Q: What does r²SCAN+rVV10 give for C14H28N2O4 (P-1)?
A: The formation energy is -0.3 eV per atom.

Q: What does r²SCAN+rVV10 give for (NH4)2Pt(C2O4)2·2H2O (P2_1/c)?
A: The formation energy is -0.9 eV per atom.